Computed values

* orthorhombic holmium cobalt germanide Ho2CoGe6 [Amm2]: DFT-r2SCAN volume of the conventional unit cell 339.7 Å³, number of formula units Z 2
* SnSiSe3 [P21/c]: r2SCAN+rVV10 volume of the conventional unit cell (20 atoms) 551.1 Å³, volume per atom 27.55 Å³
* cubic niobium monoxide [Pm-3m]: MS2 volume of the conventional unit cell 76.28 Å³, number of atoms in the cell 6
* hexagonal Lu5Si3C [P63/mcm]: DFT-r2SCAN volume of the conventional unit cell 360.7 Å³, number of formula units Z 2
* tetragonal AgCu2AsO4 [I-42m]: HISS (remark: doubtful: it relaxed to a cell whose proportions differ from the given one's by over 8%) volume of the conventional unit cell (Z = 2) 205.6 Å³
* tetragonal barium lead titanium oxide BaPbTi2O6 [P4mm]: DFT-PBEsol volume of the conventional unit cell (Z = 1) 126.6 Å³
* alpha-Ga4GeO8: DFT-PBEsol volume of the conventional unit cell (26 atoms) 284.7 Å³, volume per atom 10.95 Å³
* monoclinic NaNb8C6As4 [Pm]: DFT-r2SCAN volume of the conventional unit cell (19 atoms) 289.8 Å³
* bcc elemental silver: DFT-PBEsol volume of the conventional unit cell 33.49 Å³, number of atoms in the cell 2
* C15 Laves phase CeIr2: DFT-r2SCAN volume of the conventional unit cell (Z = 8) 436.3 Å³
* ferroelectric LN [R3c]: DFT-r2SCAN volume of the conventional unit cell (hexagonal axes, 30 atoms) 316.7 Å³, volume per atom 10.56 Å³
* orthorhombic Ta-Nb-Bi compound TaNbBi2 [Imm2]: DFT-PBE volume of the conventional unit cell 185.6 Å³, number of formula units Z 2, volume per atom 23.21 Å³
* monoclinic barium rhodium iridium oxide Ba2RhIrO6 [C2/m]: DFT-r2SCAN volume of the conventional unit cell (Z = 4) 554.0 Å³, volume per atom 13.85 Å³
* monoclinic SnHg6S3Te4 [Cm]: PET-MAD-S 1.6 (machine-learned potential) volume of the conventional unit cell 866.1 Å³, number of formula units Z 2, volume per atom 30.93 Å³
* orthorhombic silicon monotelluride [Cmc21]: rev-vdW-DF2 volume of the conventional unit cell 230.0 Å³, number of atoms in the cell 8, volume per atom 28.76 Å³
* tetragonal LaSi2TaO8 [I-4]: DFT-r2SCAN volume of the conventional unit cell (24 atoms) 255.3 Å³
* monoclinic GeSc2Se2Te2 [C2]: DFT-PBEsol volume of the conventional unit cell 715.0 Å³, number of formula units Z 4, volume per atom 25.53 Å³
* hexagonal hafnium zirconium antimonide Hf3Zr2Sb3 [P63/mcm]: r2SCAN+rVV10 volume of the conventional unit cell (16 atoms) 347.5 Å³
* orthorhombic Mg-Sn-Bi compound Mg6SnBi2 [Immm]: r2SCAN+rVV10 volume of the conventional unit cell 498.6 Å³, number of atoms in the cell 18
* monoclinic stannous oxide [P21/c]: rev-vdW-DF2 volume of the conventional unit cell (8 atoms) 161.0 Å³
* tetragonal zirconium vanadium carbide ZrVC [I-42d]: HSE12s volume of the conventional unit cell (Z = 8) 327.3 Å³
* α-lithium antimonide: DFT-PBEsol volume of the conventional unit cell 156.0 Å³, number of formula units Z 2, volume per atom 19.51 Å³
* orthorhombic Li-Sc-Pd compound Li4ScPd3 [Immm]: DFT-r2SCAN volume of the conventional unit cell 242.4 Å³, number of formula units Z 2
* AlGa3S4F4 [P3m1]: PET-MAD-S 1.6+D3(BJ) (machine-learned potential) volume of the conventional unit cell (12 atoms) 228.6 Å³
* Na3Si17 [Fd-3m]: r2SCAN+D3 volume of the conventional unit cell (160 atoms) 3142 Å³
* trigonal Ru-Co compound RuCo [P3m1]: MACE-MPA-0 (machine-learned potential) volume of the conventional unit cell 125.9 Å³, number of formula units Z 5
* orthorhombic AtI3 [Cmc21]: r2SCAN+D3(BJ) volume of the conventional unit cell 720.4 Å³, number of formula units Z 4
* rhombohedral ordered CdS0.4Te0.6 [R-3m]: PET-OMAD-S (machine-learned potential) volume of the conventional unit cell (hexagonal axes, 30 atoms) 719.2 Å³
* MgMnSi2O6 [C2/c]: r2SCAN+U volume of the conventional unit cell (Z = 4) 436.4 Å³
* orthorhombic Hf-Sc-W-V compound HfScW2V2 [Imm2]: DFT-r2SCAN volume of the conventional unit cell 207.4 Å³, number of atoms in the cell 12, volume per atom 17.28 Å³
* orthorhombic hafnium tin oxide HfSn3O8 [C222]: r2SCAN+D3(BJ)-ATM volume of the conventional unit cell 328.3 Å³, number of formula units Z 2
* monoclinic magnesium gallate [P2/c]: DFT-HSE06 volume of the conventional unit cell 282.8 Å³, number of formula units Z 4, volume per atom 10.10 Å³